Simulation summary

## MnCr2Te4 in Fd-3m
r2SCAN+rVV10 results
net magnetic moment: 11.00 μB/formula unit

## tetragonal RbIn<sub>3</sub>As<sub>2</sub>Te<sub>2</sub> in I-4m2
r2SCAN+rVV10 results
net magnetic moment: 0.00 μB/formula unit

## tetragonal LiBe<sub>2</sub>BS<sub>4</sub> in I-4
r²SCAN results
net magnetic moment: 0.00 μB/formula unit

## monoclinic Lu<sub>3</sub>YTe<sub>6</sub> in C2/m
r2SCAN+rVV10 results
net magnetic moment: 0.00 μB/formula unit